With DFT (LDA), we obtain for MgO a cell volume V (8 atoms) of 72.04 Å³.

Calculations on Mn4N (Pm-3m, No. 221) with SevenNet-l3i5 (machine-learned potential) yield a cell volume V of 52.45 Å³ and a number of atoms in the cell of 5.

Calculations on Heusler NbCo2Al (Fm-3m, No. 225) with PET-OMat-S (machine-learned potential) yield a cell volume V of 212.7 Å³ and a number of formula units Z of 4.

Calculations on Ge2Si (P42/ncm) with r2SCANh yield a cell volume V of 268.8 Å³, a number of formula units Z of 4 and a volume per atom of 22.40 Å³.

With AM05, we obtain for Ba7Sr (Fm-3m, No. 225) a cell volume V of 1629 Å³ and a number of formula units Z of 4.

With DFT-PBE, we obtain for Li4C2S5O (P1, No. 1) a cell volume V (12 atoms) of 229.5 Å³.

With DFT-PBEsol, we obtain for Ag2AsS3 (Imm2) a cell volume V of 258.2 Å³ and a number of formula units Z of 2.

Calculations on MnGa2S4 (I-4) with DFT-PBE yield a cell volume V of 312.6 Å³, a number of atoms in the cell of 14 and a volume per atom of 22.33 Å³.

Calculations on TaNbO5 (Cmcm, No. 63) with DFT-PBEsol yield a cell volume V (Z = 4) of 522.9 Å³.

With DFT (r2SCAN), we obtain for AgBi2 (I4/mcm, No. 140) a cell volume V (Z = 4) of 319.1 Å³.

With DFT-PBEsol, we obtain for ZrSiC2 (R3m, No. 160) a cell volume V (hexagonal axes, Z = 3) of 157.5 Å³.

Calculations on PrBi (Fm-3m, No. 225) with r2SCAN+rVV10 yield a cell volume V (Z = 4) of 277.3 Å³.

Calculations on HfV3N4 (P4/mmm, No. 123) with SevenNet-0 (machine-learned potential) yield a cell volume V (Z = 1) of 76.22 Å³.

With DFT-PBEsol, we obtain for Rb2AsSiH (P2_1/m, No. 11) a cell volume V of 269.3 Å³ and a number of atoms in the cell of 10.

With DFT (r2SCAN), we obtain for TiWNiCu (Pm) a cell volume V of 108.4 Å³ and a number of formula units Z of 2.

Calculations on PtNi3S6 (R3, No. 146) with DFT-PBEsol yield a cell volume V (hexagonal axes, 30 atoms) of 450.8 Å³.

With r2SCANh, we obtain for Be15In2Ge15N32 (P1, No. 1) a cell volume V (64 atoms) of 606.7 Å³ and a volume per atom of 9.480 Å³.

Calculations on TiTaNbRh (F-43m, No. 216) with PET-OMAD-S (machine-learned potential) yield a cell volume V (16 atoms) of 253.6 Å³.

With rSCAN, we obtain for SnSiO4 (P2_1, No. 4) a cell volume V of 213.7 Å³ and a number of atoms in the cell of 12.